Calculated properties

| crystal | symmetry | functional | result |
|---|---|---|---|
| tetragonal calcium iridium gallium germanide (CaIr2GaGe) | P4/nmm, no. 129 | r2SCAN | distance to the convex hull 0.0 meV per atom; cohesive energy Ec 5.34 eV/atom; DOS at EF 0.35 per eV per atom; bare linear specific-heat coefficient γb 4.10 mJ/(mol K²); density 10.51 g/cm^3; formation energy with SOC -0.709 eV/atom |
| BaGa | I4/mmm | r2SCAN | distance to the convex hull 37 meV per atom; cohesive energy Ec 2.89 eV/atom; DOS at EF 0.90 per eV per atom; bare linear specific-heat coefficient γb 4.24 mJ/(mol K²); density 5.36 g/cm^3 |
| hexagonal Hf4BiAs2P | P-6m2, no. 187 | r2SCAN | distance to the convex hull 79 meV per atom; cohesive energy Ec 5.57 eV/atom; DOS at EF 0.22 per eV per atom; bare linear specific-heat coefficient γb 4.08 mJ/(mol K²); density 11.11 g/cm^3; formation energy with SOC -0.956 eV/atom |
| Rb2Cu3HgF12 | C2/m | r2SCAN | distance to the convex hull 0.0 meV per atom; cohesive energy Ec 3.41 eV/atom; DOS at EF 0.22 per eV per atom; bare linear specific-heat coefficient γb 9.4 mJ/(mol K²); density 4.92 g/cm^3; formation energy with SOC -2.061 eV/atom |
| hexagonal LaPtTl intermetallic | P-62m, no. 189 | r2SCAN | distance to the convex hull 0.0 meV per atom; cohesive energy Ec 4.83 eV/atom; DOS at EF 0.68 per eV per atom; bare linear specific-heat coefficient γb 4.80 mJ/(mol K²); density 12.14 g/cm^3; formation energy with SOC -0.930 eV/atom |
| orthorhombic hafnium silver carbide (Hf3AgC) | Cmcm, no. 63 | r2SCAN | distance to the convex hull 36 meV per atom; cohesive energy Ec 6.40 eV/atom; DOS at EF 0.50 per eV per atom; bare linear specific-heat coefficient γb 5.90 mJ/(mol K²); density 12.42 g/cm^3; formation energy with SOC -0.485 eV/atom |
| tetragonal LaPd2AsP | P4/nmm, no. 129 | r2SCAN | distance to the convex hull 32 meV per atom; cohesive energy Ec 4.71 eV/atom; DOS at EF 0.32 per eV per atom; bare linear specific-heat coefficient γb 3.85 mJ/(mol K²); density 8.08 g/cm^3 |
| tetragonal scandium rhodium boride (ScRh2B2) | I4/mmm, no. 139 | r2SCAN | distance to the convex hull 39 meV per atom; cohesive energy Ec 6.20 eV/atom; DOS at EF 0.36 per eV per atom; bare linear specific-heat coefficient γb 4.25 mJ/(mol K²); density 7.57 g/cm^3 |
| monoclinic lanthanum vanadium silicide (La2V3Si4) | P21/c, no. 14 | r2SCAN | distance to the convex hull 197 meV per atom; cohesive energy Ec 5.01 eV/atom; DOS at EF 0.41 per eV per atom; bare linear specific-heat coefficient γb 8.73 mJ/(mol K²); density 5.45 g/cm^3 |
| monoclinic La12Co5Ga intermetallic | C2/m, no. 12 | r2SCAN | distance to the convex hull 46 meV per atom; cohesive energy Ec 4.18 eV/atom; DOS at EF 0.72 per eV per atom; bare linear specific-heat coefficient γb 30.6 mJ/(mol K²); density 6.79 g/cm^3 |
| orthorhombic cobalt aluminum germanide (Co4AlGe) | Pmc21, no. 26 | r2SCAN | distance to the convex hull 121 meV per atom; cohesive energy Ec 4.49 eV/atom; DOS at EF 0.56 per eV per atom; bare linear specific-heat coefficient γb 7.92 mJ/(mol K²); density 8.08 g/cm^3 |
| orthorhombic TiFe2Co3 intermetallic | Cmmm, no. 65 | r2SCAN | distance to the convex hull 19 meV per atom; cohesive energy Ec 4.96 eV/atom; DOS at EF 0.33 per eV per atom; bare linear specific-heat coefficient γb 4.62 mJ/(mol K²); density 7.71 g/cm^3 |
| orthorhombic Sr3Ag3Au2 intermetallic | Cmcm, no. 63 | r2SCAN | distance to the convex hull 26 meV per atom; cohesive energy Ec 3.11 eV/atom; DOS at EF 0.37 per eV per atom; bare linear specific-heat coefficient γb 7.04 mJ/(mol K²); density 7.60 g/cm^3; formation energy with SOC -0.501 eV/atom |
| tetragonal Sc4Ir3Ga intermetallic | P4/mmm, no. 123 | r2SCAN | distance to the convex hull 27 meV per atom; cohesive energy Ec 6.03 eV/atom; DOS at EF 0.38 per eV per atom; bare linear specific-heat coefficient γb 7.28 mJ/(mol K²); density 10.06 g/cm^3; formation energy with SOC -0.973 eV/atom |
| monoclinic RhPoAt | C2/m, no. 12 | r²SCAN+rVV10 | distance to the convex hull 0.0 meV per atom; DOS at EF 0.04 per eV per atom; bare linear specific-heat coefficient γb 0.24 mJ/(mol K²); density 9.71 g/cm^3; formation energy with SOC -0.121 eV/atom |
| tetragonal NiPt2 intermetallic | I41/amd, no. 141 | r2SCAN | distance to the convex hull 45 meV per atom; cohesive energy Ec 5.42 eV/atom; DOS at EF 1.20 per eV per atom; bare linear specific-heat coefficient γb 8.46 mJ/(mol K²); density 17.81 g/cm^3; formation energy with SOC -0.072 eV/atom |
| tetragonal In2Ga2Sn intermetallic | P4/mbm, no. 127 | r2SCAN | distance to the convex hull 109 meV per atom; cohesive energy Ec 2.64 eV/atom; DOS at EF 0.40 per eV per atom; bare linear specific-heat coefficient γb 4.75 mJ/(mol K²); density 6.84 g/cm^3; formation energy with SOC 0.111 eV/atom |
| monoclinic scandium hafnium nickel silicide (ScHfNiSi2) | C2/m, no. 12 | r2SCAN | distance to the convex hull 0.0 meV per atom; cohesive energy Ec 5.78 eV/atom; DOS at EF 0.40 per eV per atom; bare linear specific-heat coefficient γb 4.70 mJ/(mol K²); density 7.17 g/cm^3; formation energy with SOC -0.905 eV/atom |
| Y6N5 | C2/m | r2SCAN | distance to the convex hull 10 meV per atom; cohesive energy Ec 6.20 eV/atom; DOS at EF 0.19 per eV per atom; bare linear specific-heat coefficient γb 4.8 mJ/(mol K²); density 5.61 g/cm^3 |
| Hf7Co3 | P63mc | r2SCAN | distance to the convex hull 69 meV per atom; cohesive energy Ec 6.05 eV/atom; DOS at EF 0.92 per eV per atom; bare linear specific-heat coefficient γb 21.7 mJ/(mol K²); density 12.78 g/cm^3; formation energy with SOC -0.188 eV/atom |
| MnFe4Pt15 | P4/mmm | r2SCAN | distance to the convex hull 2 meV per atom; cohesive energy Ec 5.70 eV/atom; DOS at EF 0.76 per eV per atom; bare linear specific-heat coefficient γb 36.0 mJ/(mol K²); density 18.08 g/cm^3; formation energy with SOC -0.321 eV/atom |
| Ta5Ga4 | P63/mcm | r2SCAN | distance to the convex hull 34 meV per atom; cohesive energy Ec 5.99 eV/atom; DOS at EF 0.28 per eV per atom; bare linear specific-heat coefficient γb 5.94 mJ/(mol K²); density 13.38 g/cm^3; formation energy with SOC -0.320 eV/atom |
| orthorhombic Li2Ga intermetallic | Cmcm, no. 63 | r2SCAN | distance to the convex hull 0.0 meV per atom; cohesive energy Ec 2.32 eV/atom; DOS at EF 0.21 per eV per atom; bare linear specific-heat coefficient γb 1.47 mJ/(mol K²); density 3.03 g/cm^3 |
| tetragonal Fe5Ni4 intermetallic | I4/mmm, no. 139 | r2SCAN | distance to the convex hull 68 meV per atom; cohesive energy Ec 4.69 eV/atom; DOS at EF 0.75 per eV per atom; bare linear specific-heat coefficient γb 15.84 mJ/(mol K²); density 8.38 g/cm^3 |
| tetragonal MoNi6Zn intermetallic | P4/mmm, no. 123 | r2SCAN | distance to the convex hull 0.0 meV per atom; cohesive energy Ec 4.48 eV/atom; DOS at EF 0.25 per eV per atom; bare linear specific-heat coefficient γb 4.72 mJ/(mol K²); density 9.48 g/cm^3 |
| orthorhombic lanthanum cobalt gallium nitride (LaCo2GaN) | Cmcm, no. 63 | r2SCAN | distance to the convex hull 137 meV per atom; cohesive energy Ec 4.77 eV/atom; DOS at EF 0.42 per eV per atom; bare linear specific-heat coefficient γb 4.90 mJ/(mol K²); density 7.57 g/cm^3 |
| orthorhombic SrPdZn intermetallic | Pnma, no. 62 | r2SCAN | distance to the convex hull 0.0 meV per atom; cohesive energy Ec 3.02 eV/atom; DOS at EF 0.37 per eV per atom; bare linear specific-heat coefficient γb 2.64 mJ/(mol K²); density 6.46 g/cm^3 |
| monoclinic Sr4PdGa intermetallic | C2/c, no. 15 | r2SCAN | distance to the convex hull 52 meV per atom; cohesive energy Ec 2.71 eV/atom; DOS at EF 0.56 per eV per atom; bare linear specific-heat coefficient γb 7.92 mJ/(mol K²); density 3.97 g/cm^3 |
| orthorhombic lanthanum platinum germanide (La2PtGe3) | Pmm2, no. 25 | r2SCAN | distance to the convex hull 26 meV per atom; cohesive energy Ec 5.22 eV/atom; DOS at EF 0.39 per eV per atom; bare linear specific-heat coefficient γb 5.52 mJ/(mol K²); density 8.21 g/cm^3; formation energy with SOC -1.022 eV/atom |
| tetragonal TiPt5Be4 intermetallic | P4/mmm, no. 123 | r2SCAN | distance to the convex hull 0.0 meV per atom; cohesive energy Ec 5.67 eV/atom; DOS at EF 0.22 per eV per atom; bare linear specific-heat coefficient γb 5.1 mJ/(mol K²); density 14.54 g/cm^3; formation energy with SOC -0.827 eV/atom |
| monoclinic calcium gold germanide (CaAu3Ge2) | C2/m, no. 12 | r2SCAN | distance to the convex hull 59 meV per atom; cohesive energy Ec 3.73 eV/atom; DOS at EF 0.32 per eV per atom; bare linear specific-heat coefficient γb 4.50 mJ/(mol K²); density 10.99 g/cm^3; formation energy with SOC -0.381 eV/atom |
| Ba6MgPd | Amm2 | r2SCAN | distance to the convex hull 51 meV per atom; cohesive energy Ec 2.40 eV/atom; DOS at EF 0.58 per eV per atom; bare linear specific-heat coefficient γb 11.04 mJ/(mol K²); density 3.78 g/cm^3 |